With PBEsol, we obtain for sidorenkite (Na$_3$MnCPO$_7$) a conventional cell volume (Z = 2) of 311.4 Å³ and a volume per atom of 11.98 Å³.
With r2SCAN+rVV10, we obtain for Cr6AlP (Pm-3) a conventional cell volume (8 atoms) of 89.73 Å³.